First-principles data

| Compound | Space group | Method | Result |
|---|---|---|---|
| YNbO4 | P-4m2 | SevenNet-l3i5 (machine-learned potential) | volume of the conventional unit cell 70.68 Å³; number of formula units Z 1 |
| fluorite-type CoSi2 | Fm-3m | DFT-PBE | volume of the conventional unit cell (Z = 4) 154.0 Å³ |
| YB3O6 | Cc | DFT-r2SCAN | volume of the conventional unit cell 325.2 Å³; number of atoms in the cell 40; volume per atom 8.130 Å³ |
| La2MgNiO6 | R-3 | r²SCAN+U | volume of the conventional unit cell (hexagonal axes) 342.0 Å³; number of atoms in the cell 30; volume per atom 11.40 Å³ |
| SrRh2O6 | P-31m | MACE-MPA-0 (machine-learned potential) | volume of the conventional unit cell (9 atoms) 129.4 Å³ |
| hexagonal K3Sb | - | rSCAN | volume of the conventional unit cell (Z = 2) 346.8 Å³ |
| Ag3TiF7 | R3m | DFT-PBEsol | volume of the conventional unit cell (hexagonal axes) 429.9 Å³; number of formula units Z 3 |
| hcp Ta | P63/mmc | MACE-MPA-0 (machine-learned potential) | volume of the conventional unit cell (2 atoms) 37.12 Å³ |
| YAuSi | P63/mmc | PET-OMat-S (machine-learned potential) | volume of the conventional unit cell 124.2 Å³; number of formula units Z 2 |
| RhCuAl2 | Cmme | DFT-r2SCAN | volume of the conventional unit cell (16 atoms) 210.9 Å³ |
| HfZr | Pm-3m | DFT-PBEsol | volume of the conventional unit cell 43.05 Å³; number of atoms in the cell 2; volume per atom 21.53 Å³ |
| CuW8 | I4/mmm | MACE-MPA-0 (machine-learned potential) | volume of the conventional unit cell 282.1 Å³; number of formula units Z 2; volume per atom 15.67 Å³ |
| YVO4 | P2/c | DFT-HSE06 | volume of the conventional unit cell (Z = 2) 139.7 Å³ |
| LuHOSe | P21/m | MACE-MPA-0 (machine-learned potential) | volume of the conventional unit cell 127.8 Å³; number of atoms in the cell 8 |
| CaMg3O4 | Cmmm | DFT (LDA) | volume of the conventional unit cell (16 atoms) 161.3 Å³ |
| SnPb4Si | P3m1 | PET-MAD-S 1.6 (machine-learned potential) | volume of the conventional unit cell 436.9 Å³; number of atoms in the cell 12 |